Calculated properties

PBEsol run on In₅P₃Sb₂ (I4̄m2) finished: unit cell volume = 576.5 Å³, number of formula units Z = 2